r²SCAN gives monoclinic Sr3TcO6 (P21/c) a total spin moment of 1.0 μB/formula unit.
r²SCAN gives cubic Li6Cu16Si7 (Fm-3m) a magnetic moment per formula unit of 0.00 μB.